formula; space group; case; theory; result
monoclinic Ba-Ga-Al compound BaGaAl; C2; -; r2SCAN meta-GGA; "plasma frequency 3.11 eV; rms Fermi velocity 6.35 ×10⁵ m/s; resistivity times mean free path 33.0 ×10⁻¹⁶ Ω m²; lowest plasma frequency 2.62 eV; highest plasma frequency 3.63 eV; resistivity times mean free path along best axis 23.7 ×10⁻¹⁶ Ω m²"
HoHg(110) [Pm-3m] on top of PbS(110) [Fm-3m]; -; -; r2SCAN+rVV10; shortest distance across 2.62 Å
HfW2O8; P-3m1; -; TASK; calculated smallest direct gap 4.947 eV
Heusler Co2GeMn; -; As-on-Co substitution, As doping level: 25%; r2SCAN meta-GGA; "mean distance from the doped site to its 8 nearest neighbours 2.660 Å; change in volume per atom 16.34 %"
monoclinic CaLaMgO6Ta; P21; (111) surface plane; r2SCAN meta-GGA; surface energy 1.33 J/m²
rhombohedral Na4U3MoN8 (sodium uranium molybdenum nitride); R-3m; -; r2SCAN meta-GGA; calculated band gap 0.32 eV
orthorhombic Co3Ge2 (cobalt germanide); Cmcm; -; r2SCAN meta-GGA; energy of formation 0.06 eV per atom
triclinic C30H22Cl4CuN8O4; P-1; -; r2SCAN+rVV10; "bulk over shear modulus 1.84; longitudinal sound speed 3.75 km/s; transverse sound speed 2.11 km/s; mean sound speed 2.35 km/s; Debye temperature 320 K; minimum lattice thermal conductivity 0.93 W/(m K)"
tetragonal SrNi4P3 (strontium nickel phosphide); P4/mmm; -; r2SCAN meta-GGA; "mean Bader basin volume (Sr) 18.1 Å³; mean Bader basin volume (Ni) 11.5 Å³; mean Bader basin volume (P) 18.6 Å³"
monoclinic RbBiZnTe3 (rubidium bismuth zinc telluride); P21/m; -; r2SCAN+rVV10; volume 36.4 Å³ per atom
tetragonal Y-Pd-Au compound YPd4Au2; I4/mmm; -; r2SCAN meta-GGA; "reflectance (450 nm) 49 %; reflectance (550 nm) 54 %; reflectance (633 nm) 57 %; reflectance (650 nm) 57 %"
C8H6ClNO3; P43; -; r2SCAN+rVV10; "electrons per atom (filled shells, N 2p) 3.5; band centre from the valence band top (filled shells, N 2p) -2.80 eV; electrons per atom (filled shells, Cl 3p) 5.1; band centre from the valence band top (filled shells, Cl 3p) -2.19 eV"